When magnesium thiogallate (space group R-3m) is calculated with r²SCAN+rVV10, the 11 component of the elastic stiffness tensor in Voigt notation is 116 GPa, the 12 component of the elastic stiffness tensor in Voigt notation is 43.1 GPa, the 13 component of the elastic stiffness tensor in Voigt notation is 14.4 GPa, the 33 component of the elastic stiffness tensor in Voigt notation is 52.9 GPa, the 44 component of the elastic stiffness tensor in Voigt notation is 14.3 GPa and the 14 component of the elastic stiffness tensor in Voigt notation is -1.7 GPa.
When chalcopyrite InGaP2 (space group I-42d) is calculated with r2SCAN meta-GGA, the 11 component of the elastic stiffness tensor in Voigt notation is 119 GPa, the 12 component of the elastic stiffness tensor in Voigt notation is 57.3 GPa, the 13 component of the elastic stiffness tensor in Voigt notation is 57.6 GPa, the 33 component of the elastic stiffness tensor in Voigt notation is 115 GPa, the 44 component of the elastic stiffness tensor in Voigt notation is 57.6 GPa and the 66 component of the elastic stiffness tensor in Voigt notation is 57.5 GPa.
We ran r²SCAN+rVV10 on arsenic trifluoride (space group Pna2_1) and found that its 11 component of the elastic stiffness tensor in Voigt notation is 23.8 GPa, its 12 component of the elastic stiffness tensor in Voigt notation is 13.0 GPa, its 13 component of the elastic stiffness tensor in Voigt notation is 6.4 GPa, its 22 component of the elastic stiffness tensor in Voigt notation is 23.3 GPa, its 23 component of the elastic stiffness tensor in Voigt notation is 10.1 GPa and its 33 component of the elastic stiffness tensor in Voigt notation is 34.8 GPa.
We ran r2SCAN meta-GGA on La2RhGa (space group P21/m) and found that its 11 component of the elastic stiffness tensor in Voigt notation is 69.1 GPa, its 12 component of the elastic stiffness tensor in Voigt notation is 38.0 GPa, its 13 component of the elastic stiffness tensor in Voigt notation is 37.9 GPa, its 22 component of the elastic stiffness tensor in Voigt notation is 92.4 GPa, its 23 component of the elastic stiffness tensor in Voigt notation is 58.7 GPa and its 33 component of the elastic stiffness tensor in Voigt notation is 91.4 GPa.
When Pd5Se (space group Cmmm) is calculated with r2SCAN meta-GGA, the 44 component of the elastic stiffness tensor in Voigt notation is 30.1 GPa, the 55 component of the elastic stiffness tensor in Voigt notation is 4.2 GPa and the 66 component of the elastic stiffness tensor in Voigt notation is 52.6 GPa.
We ran r2SCAN meta-GGA on Al2GaCa (space group Pnma) and found that its 11 component of the elastic stiffness tensor in Voigt notation is 103 GPa, its 12 component of the elastic stiffness tensor in Voigt notation is 24.4 GPa, its 13 component of the elastic stiffness tensor in Voigt notation is 33.4 GPa, its 22 component of the elastic stiffness tensor in Voigt notation is 115 GPa, its 23 component of the elastic stiffness tensor in Voigt notation is 31.6 GPa and its 33 component of the elastic stiffness tensor in Voigt notation is 121 GPa.
When Bi2Ti4O11 (space group C2/c) is calculated with r2SCAN meta-GGA, the 11 component of the elastic stiffness tensor in Voigt notation is 208 GPa, the 12 component of the elastic stiffness tensor in Voigt notation is 90.2 GPa, the 13 component of the elastic stiffness tensor in Voigt notation is 71.7 GPa, the 22 component of the elastic stiffness tensor in Voigt notation is 254 GPa, the 23 component of the elastic stiffness tensor in Voigt notation is 84.0 GPa and the 33 component of the elastic stiffness tensor in Voigt notation is 191 GPa.
When Ni2Fe3SnP6O24 (space group R3) is calculated with r²SCAN+U, the 15 component of the elastic stiffness tensor in Voigt notation is 1.7 GPa.
When GaCoO3 (space group R-3) is calculated with r²SCAN+U, the 15 component of the elastic stiffness tensor in Voigt notation is -24.1 GPa.
When GaLa3O6 (space group Cmc2_1) is calculated with r2SCAN meta-GGA, the 44 component of the elastic stiffness tensor in Voigt notation is 46.9 GPa, the 55 component of the elastic stiffness tensor in Voigt notation is 40.6 GPa and the 66 component of the elastic stiffness tensor in Voigt notation is 34.5 GPa.
We ran r2SCAN meta-GGA on IrHfSi (space group Pnma) and found that its 44 component of the elastic stiffness tensor in Voigt notation is 137 GPa, its 55 component of the elastic stiffness tensor in Voigt notation is 139 GPa and its 66 component of the elastic stiffness tensor in Voigt notation is 131 GPa.
We ran r2SCAN meta-GGA on Al3NiCo2Zr3 (space group P-62m) and found that its 11 component of the elastic stiffness tensor in Voigt notation is 235 GPa, its 12 component of the elastic stiffness tensor in Voigt notation is 72.0 GPa, its 13 component of the elastic stiffness tensor in Voigt notation is 124 GPa, its 33 component of the elastic stiffness tensor in Voigt notation is 182 GPa and its 44 component of the elastic stiffness tensor in Voigt notation is 107 GPa.
When (C4H8N10)Cl2·2H2O (space group P-1) is calculated with r²SCAN+rVV10, the 24 component of the elastic stiffness tensor in Voigt notation is 1.3 GPa, the 25 component of the elastic stiffness tensor in Voigt notation is 4.0 GPa, the 26 component of the elastic stiffness tensor in Voigt notation is 1.4 GPa, the 34 component of the elastic stiffness tensor in Voigt notation is 10.4 GPa, the 35 component of the elastic stiffness tensor in Voigt notation is -8.1 GPa and the 36 component of the elastic stiffness tensor in Voigt notation is 1.5 GPa.
We ran r2SCAN meta-GGA on Al2Ag5 (space group C2/c) and found that its 46 component of the elastic stiffness tensor in Voigt notation is -0.5 GPa.
When Ni5Pr2B4 (space group C2/m) is calculated with r2SCAN meta-GGA, the 11 component of the elastic stiffness tensor in Voigt notation is 294 GPa, the 12 component of the elastic stiffness tensor in Voigt notation is 115 GPa, the 13 component of the elastic stiffness tensor in Voigt notation is 93.1 GPa, the 22 component of the elastic stiffness tensor in Voigt notation is 237 GPa, the 23 component of the elastic stiffness tensor in Voigt notation is 96.6 GPa and the 33 component of the elastic stiffness tensor in Voigt notation is 256 GPa.
When Na2MnU2(C2O4)6·4H2O (space group P-1) is calculated with r²SCAN+U, the 11 component of the elastic stiffness tensor in Voigt notation is 109 GPa, the 12 component of the elastic stiffness tensor in Voigt notation is 17.7 GPa, the 13 component of the elastic stiffness tensor in Voigt notation is 21.6 GPa, the 22 component of the elastic stiffness tensor in Voigt notation is 95.2 GPa, the 23 component of the elastic stiffness tensor in Voigt notation is 28.6 GPa and the 33 component of the elastic stiffness tensor in Voigt notation is 69.9 GPa.
When Zn5AgCa6 (space group Cmmm) is calculated with r2SCAN meta-GGA, the 44 component of the elastic stiffness tensor in Voigt notation is 30.2 GPa, the 55 component of the elastic stiffness tensor in Voigt notation is 30.6 GPa and the 66 component of the elastic stiffness tensor in Voigt notation is 16.1 GPa.
We ran r2SCAN meta-GGA on chrome carbide (space group Cmcm) and found that its 44 component of the elastic stiffness tensor in Voigt notation is 157 GPa, its 55 component of the elastic stiffness tensor in Voigt notation is 123 GPa and its 66 component of the elastic stiffness tensor in Voigt notation is 160 GPa.
We ran r²SCAN+rVV10 on Tm2(C2O4)3·6H2O (space group P-1) and found that its 24 component of the elastic stiffness tensor in Voigt notation is -0.1 GPa, its 25 component of the elastic stiffness tensor in Voigt notation is -5.3 GPa, its 26 component of the elastic stiffness tensor in Voigt notation is 5.8 GPa, its 34 component of the elastic stiffness tensor in Voigt notation is -18.5 GPa, its 35 component of the elastic stiffness tensor in Voigt notation is -21.5 GPa and its 36 component of the elastic stiffness tensor in Voigt notation is 24.5 GPa.
We ran r2SCAN meta-GGA on LaZn5 (space group P6/mmm) and found that its 11 component of the elastic stiffness tensor in Voigt notation is 117 GPa, its 12 component of the elastic stiffness tensor in Voigt notation is 67.9 GPa, its 13 component of the elastic stiffness tensor in Voigt notation is 51.6 GPa, its 33 component of the elastic stiffness tensor in Voigt notation is 158 GPa and its 44 component of the elastic stiffness tensor in Voigt notation is 59.6 GPa.
When magnesium selenide (space group R3m) is calculated with r²SCAN+rVV10, the 11 component of the elastic stiffness tensor in Voigt notation is 75.9 GPa, the 12 component of the elastic stiffness tensor in Voigt notation is 42.3 GPa, the 13 component of the elastic stiffness tensor in Voigt notation is 35.3 GPa, the 33 component of the elastic stiffness tensor in Voigt notation is 80.0 GPa, the 44 component of the elastic stiffness tensor in Voigt notation is 15.2 GPa and the 14 component of the elastic stiffness tensor in Voigt notation is 2.6 GPa.
When Gd5Sb3 (space group P6_3/mcm) is calculated with r²SCAN+rVV10, the 11 component of the elastic stiffness tensor in Voigt notation is 129 GPa, the 12 component of the elastic stiffness tensor in Voigt notation is 55.4 GPa, the 13 component of the elastic stiffness tensor in Voigt notation is 27.7 GPa, the 33 component of the elastic stiffness tensor in Voigt notation is 119 GPa and the 44 component of the elastic stiffness tensor in Voigt notation is 29.0 GPa.
We ran r2SCAN meta-GGA on TaHf2N4 (space group Fd-3m) and found that its 11 component of the elastic stiffness tensor in Voigt notation is 383 GPa, its 12 component of the elastic stiffness tensor in Voigt notation is 182 GPa and its 44 component of the elastic stiffness tensor in Voigt notation is 115 GPa.
When Ir2Bi5O12 (space group C2/m) is calculated with r2SCAN meta-GGA, the 11 component of the elastic stiffness tensor in Voigt notation is 199 GPa, the 12 component of the elastic stiffness tensor in Voigt notation is 76.2 GPa, the 13 component of the elastic stiffness tensor in Voigt notation is 81.5 GPa, the 22 component of the elastic stiffness tensor in Voigt notation is 242 GPa, the 23 component of the elastic stiffness tensor in Voigt notation is 87.1 GPa and the 33 component of the elastic stiffness tensor in Voigt notation is 167 GPa.
When BaPtAs2O8 (space group P-3) is calculated with r2SCAN meta-GGA, the 11 component of the elastic stiffness tensor in Voigt notation is 114 GPa, the 12 component of the elastic stiffness tensor in Voigt notation is 36.3 GPa, the 13 component of the elastic stiffness tensor in Voigt notation is 38.6 GPa, the 33 component of the elastic stiffness tensor in Voigt notation is 72.6 GPa, the 44 component of the elastic stiffness tensor in Voigt notation is 43.9 GPa and the 14 component of the elastic stiffness tensor in Voigt notation is 7.5 GPa.
When ZnMg2O3 (space group Cc) is calculated with r2SCAN meta-GGA, the 46 component of the elastic stiffness tensor in Voigt notation is -27.5 GPa.
We ran r²SCAN+rVV10 on Ba4TeSe3 (space group Pmmm) and found that its 11 component of the elastic stiffness tensor in Voigt notation is 66.4 GPa, its 12 component of the elastic stiffness tensor in Voigt notation is 11.9 GPa, its 13 component of the elastic stiffness tensor in Voigt notation is 36.4 GPa, its 22 component of the elastic stiffness tensor in Voigt notation is 89.7 GPa, its 23 component of the elastic stiffness tensor in Voigt notation is 11.9 GPa and its 33 component of the elastic stiffness tensor in Voigt notation is 66.4 GPa.
When lead titanate (space group P2/c) is calculated with r2SCAN meta-GGA, the 44 component of the elastic stiffness tensor in Voigt notation is 19.2 GPa, the 55 component of the elastic stiffness tensor in Voigt notation is 37.1 GPa, the 66 component of the elastic stiffness tensor in Voigt notation is 29.1 GPa, the 15 component of the elastic stiffness tensor in Voigt notation is 15.8 GPa, the 25 component of the elastic stiffness tensor in Voigt notation is -2.3 GPa and the 35 component of the elastic stiffness tensor in Voigt notation is 27.9 GPa.
We ran r2SCAN meta-GGA on Ni4Ge3Si (space group Pm) and found that its 46 component of the elastic stiffness tensor in Voigt notation is 1.7 GPa.
When VTiS3 (space group R-3) is calculated with r2SCAN meta-GGA, the 11 component of the elastic stiffness tensor in Voigt notation is 154 GPa, the 12 component of the elastic stiffness tensor in Voigt notation is 47.8 GPa, the 13 component of the elastic stiffness tensor in Voigt notation is 65.4 GPa, the 33 component of the elastic stiffness tensor in Voigt notation is 161 GPa, the 44 component of the elastic stiffness tensor in Voigt notation is 77.7 GPa and the 14 component of the elastic stiffness tensor in Voigt notation is -11.1 GPa.
We ran r²SCAN+U and HSE06 on Ca2Mn2Si4O11(OH)4·2H2O (space group C2) and found that its 11 component of the elastic stiffness tensor in Voigt notation is 128 GPa, its 12 component of the elastic stiffness tensor in Voigt notation is 51.5 GPa, its 13 component of the elastic stiffness tensor in Voigt notation is 57.8 GPa, its 22 component of the elastic stiffness tensor in Voigt notation is 130 GPa, its 23 component of the elastic stiffness tensor in Voigt notation is 43.0 GPa and its 33 component of the elastic stiffness tensor in Voigt notation is 184 GPa.
We ran r²SCAN+U on WAlO4 (space group C2/m) and found that its 11 component of the elastic stiffness tensor in Voigt notation is 387 GPa, its 12 component of the elastic stiffness tensor in Voigt notation is 158 GPa, its 13 component of the elastic stiffness tensor in Voigt notation is 227 GPa, its 22 component of the elastic stiffness tensor in Voigt notation is 532 GPa, its 23 component of the elastic stiffness tensor in Voigt notation is 154 GPa and its 33 component of the elastic stiffness tensor in Voigt notation is 403 GPa.